Within DFT (r2SCAN), Hf4Co2IrCu (R-3m) is found to have a nearest neighbours (Hf–Co) of 2.75 Å, a nearest neighbours (Hf–Cu) of 2.76 Å and a nearest neighbours (Hf–Ir) of 2.79 Å.
Within hybrid DFT (HSE06), Si₃C₂N₆ (R3̄c, #167) is found to have a magnetic moment of 0.00 μB per atom.
glassy yttrium hafnium aluminum oxide (Hf/(Y+Hf+Al) = 0.31, Al/(Y+Hf+Al) = 0.3) was studied in r2SCAN+rVV10 (remark: a learned potential made the glass), where its density equals 6.16 g/cm³.
Co₃Pd (P6̄m2, #187) was studied in mBEEF, where its computed band gap equals 0.00 eV.
K₂ThGe₂O₆ (C2/m, #12) was studied in DFT (r2SCAN), where its electron density of states mass equals 2.1 m_e, its effective density of conduction states at 300 K equals 7.6e+19 per cm³, its distance to the next conduction band equals 0.56 eV, its hole mass equals 1.0 m_e, its hole density of states mass equals 2.5 m_e and its effective density of valence states at 300 K equals 9.7e+19 per cm³.
NiRh₂In₃ (P3̄m1, #164) was studied in DFT (r2SCAN), where its states at the Fermi level equals 0.50 per eV per atom.
CaPdZnGa₂ (I4̄m2, #119) was studied in DFT (r2SCAN), where its colour CIELAB (L*) equals 85, its colour CIELAB (a*) equals -4, its colour CIELAB (b*) equals 16 and its colour CIELAB (C*) equals 16.
Within PBEsol + SOC, YAu₂ (I4/mmm, #139) is found to have a phonon-limited resistivity at 300 K of 12.0 μΩ cm.
Pnma SnSe(100) on P42/mnm SnO2(100) was studied in r2SCAN+rVV10, where its work of separation equals 0.548 J/m², its shortest distance across equals 2.16 Å and its interface dipole equals -1.81 eV.
Within DFT (r2SCAN), InAl₂GaAs₂Sb₂ (Pm, #6) is found to have a formation energy of -0.35 eV per atom.
SrCaRh₄ (F4̄3m, #216) was studied in DFT (r2SCAN), where its formation energy equals -0.34 eV per atom.
Within DFT (r2SCAN), Hg2Mo2O7 (P-1) (at 600 K) is found to have a median free path (heat carriers) of 3.5 nm, a median speed (heat carriers) of 2.1 km/s and a median lifetime (heat carriers) of 2.5 ps.
Within r2SCAN+U, Sr₂Mn₂O₅(100) (Pbam, #55) (a half-occupied layer of O termination above O and SrO) is found to have a surface energy of 1.36 J/m².
Within hybrid DFT (HSE06), a defect pair of a N substitutional on O and the Y vacancy in bixbyite yttria is found to have a metastable transition level above valence band (-1/-2) of 3.45 eV, a metastable transition level below conduction band (-1/-2) of 2.21 eV, a metastable transition level above valence band (-2/-3) of 2.87 eV and a metastable transition level below conduction band (-2/-3) of 2.79 eV.
Rh₄Pt₄In (I4/mmm, #139) was studied in DFT (r2SCAN), where its shear modulus equals 97.8 GPa, its Young's modulus equals 258 GPa, its Poisson ratio equals 0.32, its density equals 16.1 g/cm³, its hydrostatic bulk modulus equals 239 GPa and its universal anisotropy index equals 0.34.
HfB₂(101̄1) (P6/mmm)/PbSe(110) (Fm3̄m) was studied in r2SCAN+rVV10, where its shortest distance across equals 2.04 Å.
Na2CdThS4 (P2/m) was studied in DFT (r2SCAN), where its electrons per atom (filled shells, Cd 4d) equals 10, its band centre from the valence band top (filled shells, Cd 4d) equals -7.48 eV, its electrons per atom (filled shells, Th 6d) equals 2.2, its electrons per atom (filled shells, Th 5f) equals 0.7, its band centre from the valence band top (filled shells, Th 5f) equals -1.29 eV and its electrons per atom (filled shells, S 3p) equals 4.9.
beta-Mn₃Al₉Si (at a temperature of 600 K) was studied in DFT (r2SCAN) (remark: metallic, and in good metals electrons carry most of the heat; the lattice part leaves out scattering by electrons, so may be too high), where its lattice thermal conductivity equals 3.6 W/(m K), its isotopically pure lattice thermal conductivity equals 3.7 W/(m K), its lattice thermal conductivity in 100 nm grains equals 3.1 W/(m K), its lattice thermal diffusivity equals 1.3 mm²/s, its isochoric heat capacity equals 2.81 MJ/(m³ K) and its heat capacity weighted anharmonic linewidth percent of frequency equals 1.7.
Pt₄Ta₃Nb (I4/mmm, #139) was studied in hybrid DFT (HSE06), where its density of states within about 0.2 eV of the Fermi level equals 0.384 states/eV per atom.
Within DFT (r2SCAN), Sc₂InSe₄ (Cmcm, #63) is found to have a bulk modulus of 58 GPa.
rock-salt titanium monocarbide (-1% [111] uniaxial strain) was studied in DFT (LDA), where its density of states within about 0.2 eV of the Fermi level equals 0.153 states/eV per atom, its mean Fermi velocity equals 5.335 10⁵ m/s, its energy relative to the unstrained cell equals 1.317 meV/atom and its uniaxial stress, positive in tension equals -4.454 GPa.
Within DFT (r2SCAN), spinel copper thiochromite is found to have a bulk modulus of 97 GPa.
Rb₃NpSe₄ (P2/c, #13) was studied in r2SCAN+rVV10, where its hole mass (along c) equals 1.8 m_e.
Within DFT (r2SCAN), Y₂CSe (P6₃/mmc, #194) is found to have a shear modulus of 72.6 GPa, a Young's modulus of 177 GPa, a Poisson ratio of 0.22, a density of 5.49 g/cm³, a hydrostatic bulk modulus of 104 GPa and a universal anisotropy index of 0.02.